First-principles data

formula	space group	case	method	remark	result
CaMn3Cl8	R-3m, no. 166	temp. 300 K	r2SCAN+U+rVV10	-	lattice thermal conductivity along the a axis 3.1 W/m-K; κL along b 3.1 W/m-K; κL along c 0.83 W/m-K
B13C2	R-3m	at 600 K	DFT-r2SCAN	metallic, and in good metals electrons carry most of the heat; by r2SCAN, their part is 16 W/(m K) at 300 K; the lattice part leaves out scattering by electrons, so may be too high	lattice thermal conductivity 39 W/m-K; κL (isotopically pure) 42 W/m-K; lattice thermal conductivity at a grain size of 100 nm 23 W/m-K; phonon thermal diffusivity 8.8 mm²/s; isochoric heat capacity Cv 4.39 MJ/(m³ K); heat-capacity-weighted anharmonic linewidth-to-frequency ratio in percent 0.65